Simulation summary

| Crystal | Symmetry | Case | Functional | Remark | Result |
|---|---|---|---|---|---|
| ordered Cd0.5Zn0.5Te | No. 8 | - | r2SCAN | - | refractive index nb (E ∥ b) 2.729; RI for light linearly polarised in the direction θ = 35° (from z), φ = 180° (from x) 2.737; RI for light linearly polarised in the direction θ = 55° (from z), φ = 0° (from x) 2.759 |
| InGaBP3 | No. 156 | ε = -3% along [0001], all other strain components zero | PBEsol | - | calculated direct gap Eg,dir 0.177 eV |
| platinum(IV) sulfide | No. 166 | T/K = 600 | r2SCAN+rVV10 | - | upper cut-off frequency enclosing 50% of the integrated spectral thermal conductivity κ(ω) 93 cm^-1; upper cut-off frequency enclosing 90% of the integrated spectral thermal conductivity κ(ω) 140 cm^-1 |
| BaTcO3 | Pm-3m | - | PBEsol | - | shear modulus G 96 GPa; Young's modulus E 247 GPa |
| Sr3AgIn | No. 63 | - | r2SCAN | - | mean Bader basin volume V_Bader of Sr 27.7 Å3; mean Bader basin volume V_Bader of Ag 45.2 Å3; mean Bader basin volume V_Bader of In 54.1 Å3 |
| Ta3Ru5B2 | No. 127 | - | r2SCAN+SOC | The undoped crystal's own electrons and holes change the coefficient by 10 μV/K or more up to 10²¹ per cm³ at 300 K, up to 10²¹ at 600 K and up to 10²¹ at 900 K, and the second set's often at heavier doping and lower temperature too. Those values, of which some even have their sign reversed, hang on the overlap, and on giving electrons and holes the same relaxation time. r2SCAN can close a real gap. HSE06 gives these bands no gap | undoped electrical conductivity over relaxation time at room temperature 140 ×10¹⁸ per Ω m s; undoped electrical conductivity over relaxation time at 600 K 140 ×10¹⁸ per Ω m s; undoped electrical conductivity over relaxation time at 900 K 140 ×10¹⁸ per Ω m s |
| ordered Ga0.5Al0.5Se0.5S0.5 | - | 2D sheet | LDA | - | calculated bandgap energy 1.9 eV |
| ordered LaIn2.5Ga0.5 | No. 38 | - | r2SCAN | - | ε′(633 nm) -15; ε″(633 nm) 26 |
| chromium carbodiimide | No. 167 | T/K = 300 | r2SCAN | - | third-order anharmonic force in classically sampled thermal configurations as a percent of the harmonic force 15 |
| Zr2VPd | No. 123 | - | r2SCAN | - | CIELAB lightness L* 80; CIE 1976 a* coordinate -3; b* coordinate in CIELAB colour space 8; C* 8 |
| F-43m AlP(110) on I-42d CuBSe2(101) | - | - | r2SCAN+rVV10 with HSE06 band edges | - | valence-band offset (AlP minus CuBSe2) -1.01 eV; conduction-band offset (AlP minus CuBSe2) -1.09 eV |
| ZrTi2Pd4Sb4 | No. 6 | - | HSE06 | - | calculated bandgap energy 0.0 eV |
| TiNb2 | No. 194 | - | LDA | - | average volume per atom 17 Å^3/atom |
| Sr3CuZn2 | No. 62 | - | Meep, on r2SCAN | - | wire-grid polarizer extinction ratio at 365 nm 9.7 dB; transmission of the wire grid at 365 nm 52 % |
| EuZn2As2 | P-3m1 | - | r2SCAN | - | CIELAB lightness L* 69; CIE 1976 a* coordinate -4; b* coordinate in CIELAB colour space -2; C* 5 |
| FeCr2Se4 | No. 12 | - | r2SCAN | - | cutoff MFP giving half of the total lattice thermal conductivity at room temperature by the BTE with the r2SCAN meta-GGA 18.4 nm; fractional four-phonon contribution to the inverse lifetime of heat-carrying phonons at room temperature from Boltzmann transport theory at the r2SCAN level 10.3 % |